- Ca₃Mg₂Cu₂Sb₄ in P3̄m1: r²SCAN+rVV10 bulk modulus 53 GPa